When the (0001) surface of CsAu3 (P-62m) is calculated with r2SCAN+rVV10, the work function is 1.50 eV.